Formula & Symmetry & System & Theory & Remark & ω$_{max}$(Γ) [cm^-1] \\
\hline
Mn4C5 & I4/m & - & HSE06 & without LO-TO splitting & 602 \\
ScCuS2 & P3m1 & - & SevenNet-0+D3(BJ) (machine-learned potential) & without LO-TO splitting & 352 \\
SiSSe & Ima2, orthorhombic & at 2 GPa & r²SCAN+D3(BJ) & without LO-TO splitting & 595 \\
Li2Cr2O7·2H2O & C2/c & - & r²SCAN & without LO-TO splitting & 3551 \\